r²SCAN+rVV10 gives rock-salt InTe(111) on cubic Co$_{2}$MnSi(111) an ideal work of separation (W$_{sep}$) of 2.14 J/m2, a minimum interfacial distance of 2.55 Å and a Φ(film) − Φ(substrate) of 0.94 eV.

r²SCAN+rVV10 gives Fm-3m MgS(100) on R-3m NaLuS2(10-14) an ideal work of separation (W$_{sep}$) of 0.34 J/m2, a minimum interfacial distance of 2.80 Å and an interface dipole potential step ΔV of -0.01 eV.

r²SCAN+rVV10 predicts that rhombohedral InF$_{3}$(10$\bar{1}$4) on cubic InAs(110) has an ideal work of separation (W$_{sep}$) of 0.983 J/m2, a minimum interfacial distance of 2.18 Å and an interface dipole potential step ΔV of 1.36 eV.

r²SCAN+rVV10 predicts that cubic TiC(100) on hexagonal CdS(10$\bar{1}$0) (remark: this method failed a lab check: work of separation) has an ideal work of separation (W$_{sep}$) of 0.720 J/m2.

r²SCAN+rVV10 gives TiO$_{2}$(112) (I4$_{1}$/amd) on orthorhombic HfGeTe$_{4}$(010) an ideal work of separation (W$_{sep}$) of 0.20 J/m2, a minimum interfacial distance of 3.05 Å and an interface dipole potential step ΔV of 0.76 eV.

r²SCAN+rVV10 predicts that Cu(001) on Sn-ended Ti2SnC(0001) (211 MAX structure) has a separation work of 2.52 J/m2, an interfacial work of adhesion (bounded above by 2γ of the metal) of 2.52 J/m2, a θ$_{c}$ of 76 ° and an interfacial spacing d of 2.32 Å.

r²SCAN+rVV10 gives monoclinic Y$_{2}$SiO$_{5}$(11$\bar{1}$) on monoclinic Al$_{2}$Ge$_{2}$O$_{7}$(100) an ideal work of separation (W$_{sep}$) of 1.35 J/m2, a minimum interfacial distance of 1.73 Å and an interface dipole potential step ΔV of -1.84 eV.

r²SCAN+rVV10 predicts that cubic SrTiO$_{3}$(110) on M'-GdTaO$_{4}$(001) has an ideal work of separation (W$_{sep}$) of 1.67 J/m2, a minimum interfacial distance of 2.06 Å and an interface dipole potential step ΔV of -0.45 eV.

r²SCAN+rVV10 predicts that Fm-3m NaCl(100) on P-4m2 Si3Ge(110) [diamond structure (100)] has an ideal work of separation (W$_{sep}$) of 0.318 J/m2, a minimum interfacial distance of 3.10 Å and an interface dipole potential step ΔV of -0.250 eV.

r²SCAN+rVV10 predicts that fcc Pt(100) on cubic BaSnO$_{3}$(100) (remark: this method failed a lab check: work of separation) has an ideal work of separation (W$_{sep}$) of 2.00 J/m2.

r²SCAN+rVV10 predicts that Pm-3m KMnF3(111) on P63/mmc MoTe2(0001) has an ideal work of separation (W$_{sep}$) of 0.343 J/m2, a minimum interfacial distance of 2.95 Å and an interface dipole potential step ΔV of 0.419 eV.

r²SCAN+rVV10 predicts that CrB-type NiB(010) on monoclinic ZrO$_{2}$(110) (remark: this method failed a lab check: work of separation) has an ideal work of separation (W$_{sep}$) of 1.09 J/m2.

r²SCAN+rVV10 predicts that a film of Tb(0001) on K₂PtCl₄(111) (remark: this method failed a lab check: work of separation) has an ideal work of separation (W$_{sep}$) of 2.45 J/m2.

r²SCAN+rVV10 predicts that P6222 NbSi2(10-10) on P-4m2 AlInP2(112) [zincblende (110)] (remark: this method failed a lab check: work of separation) has an ideal work of separation (W$_{sep}$) of 1.90 J/m2.

r²SCAN+rVV10 predicts that bilayer ZrTeSe4 (remark: this method failed a lab check: work of separation) has a work of adhesion (W$_{ad}$) of 0.276 J/m2.

r²SCAN+rVV10 gives Pt(001) on a HfO$_{2}$(001) (tetragonal zirconia structure) substrate (remark: this method failed a lab check: a work of adhesion's change between two substrates) a separation work of 1.31 J/m2, an interfacial work of adhesion (bounded above by 2γ of the metal) of 1.31 J/m2 and a θ$_{c}$ of 118 °.

r²SCAN+rVV10 predicts that trigonal CuScS$_{2}$(11$\bar{2}$0) on monoclinic Ag$_{2}$SiS$_{3}$(10$\bar{1}$) has an ideal work of separation (W$_{sep}$) of 0.590 J/m2, a minimum interfacial distance of 2.23 Å and an interface dipole potential step ΔV of -0.568 eV.

r²SCAN+rVV10 gives cubic NbC(100) on hexagonal Tm(0001) an ideal work of separation (W$_{sep}$) of 3.08 J/m2, a minimum interfacial distance of 2.38 Å and a Φ(film) − Φ(substrate) of 0.24 eV.

r²SCAN+rVV10 gives tetragonal MoSi$_{2}$(001) on rhombohedral InGaZnO$_{4}$(11$\bar{2}$0) (remark: this method failed a lab check: work of separation) an ideal work of separation (W$_{sep}$) of 2.31 J/m2.

r²SCAN+rVV10 gives NaCl-type HoAs(100) on rock-salt MgO(100), fit 2 (remark: this method failed a lab check: work of separation) an ideal work of separation (W$_{sep}$) of 0.536 J/m2.

r²SCAN+rVV10 predicts that P-4m2 InGaP2(100) [zincblende (110)] on Fm-3m Mg2Ge(111) has an ideal work of separation (W$_{sep}$) of 0.92 J/m2, a minimum interfacial distance of 2.46 Å and an interface dipole potential step ΔV of 1.49 eV.

r²SCAN+rVV10 predicts that tetragonal LaCuOS(001) on cubic SrSe(100) has an ideal work of separation (W$_{sep}$) of 0.932 J/m2, a minimum interfacial distance of 2.41 Å and an interface dipole potential step ΔV of 0.908 eV.

r²SCAN+rVV10 predicts that orthorhombic TiSi(210) on tetragonal MoSi$_{2}$(001) has an ideal work of separation (W$_{sep}$) of 2.54 J/m2, a minimum interfacial distance of 2.26 Å and a Φ(film) − Φ(substrate) of -0.13 eV.

r²SCAN+rVV10 gives cubic TaC(100) on cubic SrO(100) (remark: this method failed a lab check: work of separation) an ideal work of separation (W$_{sep}$) of 0.833 J/m2.